{"compound": "tetragonal magnesium cadmium telluride (MgCd3Te4)", "space_group": "I-42m", "method": "HSE06+SOC", "undoped conductivity over relaxation time (a, 900 K) [×10¹⁸ per Ω m s]": 9.4e-05, "undoped conductivity over relaxation time (c, 900 K) [×10¹⁸ per Ω m s]": 9.2e-05}